At the r2SCAN+D3(BJ) level, krypton (Kr) in Fm-3m, no. 225 shows a volume of the unit cell (4 atoms) of 185.3 Å³. At the LDA level, As5 Ca5 P3 in Cm, no. 8 shows a volume of the unit cell of 594.7 Å³, a number of atoms in the cell of 26 and a volume per atom of 22.87 Å³. At the PBEsol level, Mg3CdO4 in Pm-3m shows a volume of the unit cell of 84.92 Å³, a number of formula units Z of 1 and a volume per atom of 10.62 Å³. According to LDA, Al2 K1 Rb1 S4 in Pm, no. 6 has a unit cell volume of 220.4 Å³, a number of formula units Z of 1 and a volume per atom of 27.55 Å³. At the MACE-MPA-0+D3(BJ) (machine-learned potential) level, ordered Hf0.5Ti0.5O2 in C2/m, no. 12 shows a unit cell volume of 309.5 Å³ and a number of atoms in the cell of 24. At the PBE+U level, Li1 O5 Si1 V1 in P21/m, no. 11 shows a volume of the unit cell (16 atoms) of 189.1 Å³. At the PBEsol+D3(BJ) level, ordered Mg0.25Hg0.125Zn0.625Te in P3m1, no. 156 shows a unit cell volume (16 atoms) of 474.9 Å³. According to MACE-MPA-0+D3(BJ) (machine-learned potential), C1 O8 Si3 in C2/m, no. 12 has a unit cell volume of 190.1 Å³, a number of atoms in the cell of 24 and a volume per atom of 7.923 Å³. According to SevenNet-0 (machine-learned potential), Br1 Ca4 Cl1 H6 in C2/m, no. 12 has a unit cell volume (24 atoms) of 352.3 Å³ and a volume per atom of 14.68 Å³. According to MACE-MPA-0 (machine-learned potential), Pd3Ni4 in Immm has a cell volume (14 atoms) of 181.3 Å³. At the PET-OMat-S (machine-learned potential) level, Al5 Ru1 Sc1 in P4/mmm, no. 123 shows a volume of the unit cell (Z = 1) of 120.5 Å³. According to LDA, K2 Mg1 Si1 Te4 in I-4, no. 82 has a unit cell volume of 538.3 Å³ and a number of atoms in the cell of 16. According to PET-MAD-S 1.6+D3(BJ) (machine-learned potential), Ga1 In5 Sb6 in P-4m2, no. 115 has a cell volume of 400.7 Å³ and a number of formula units Z of 1. At the PBEsol level, Ge1 In2 Li1 in F-43m, no. 216 shows a cell volume V of 343.3 Å³ and a number of formula units Z of 4. According to r2SCAN, rubidium oxide (Rb2O) in I41/amd, no. 141 has a cell volume V of 338.2 Å³ and a number of formula units Z of 4. At the r2SCAN+D4 level, Sb8 Te3 in R-3m, no. 166 shows a unit cell volume (hexagonal axes) of 1049 Å³ and a number of formula units Z of 3. According to PET-OMAD-S (machine-learned potential), As2 Ca1 Ni2 in I4/mmm, no. 139 has a unit cell volume (Z = 2) of 160.7 Å³. According to LDA, Cu4 Ni2 Sn5 in C2/c, no. 15 has a volume of the unit cell (44 atoms) of 715.9 Å³. According to r2SCAN, sodium ditungstate (Na2W2O7) in I4/mmm, no. 139 has a unit cell volume (22 atoms) of 286.7 Å³. According to r2SCAN, NaLuCl4 in Pbcn has a unit cell volume of 647.3 Å³ and a number of atoms in the cell of 24. According to r2SCAN, Ag7 Gd3 In2 in I4/mmm, no. 139 has a unit-cell volume (24 atoms) of 508.1 Å³. At the r2SCAN level, Fe5Co2Pd5 in P4/mmm shows a unit-cell volume of 158.5 Å³ and a number of formula units Z of 1. At the PBEsol level, lithium (Li) in I4/mmm, no. 139 shows a volume of the conventional unit cell (2 atoms) of 40.35 Å³. At the r2SCAN+rVV10 level, La3 Sr1 Te4 in Pm-3m, no. 221 shows a unit cell volume of 274.1 Å³, a number of atoms in the cell of 8 and a volume per atom of 34.26 Å³.